First-principles data

Cu3Hg2Ga3Ge4Te16 (P-4) by HSE06 → net magnetic moment per formula unit 0.00 μB
Ag$_2$Ge$_3$Ti$_3$ (#123) by r2SCAN → magnetic moment per formula unit 0.00 μB
MnTe (#216) by PBEsol (remark: not the ground state) → net moment 4.85 μB/formula unit
Au$_3$C$_6$FeN$_6$ (#162) by WC → total magnetic moment per formula unit 0.40 μB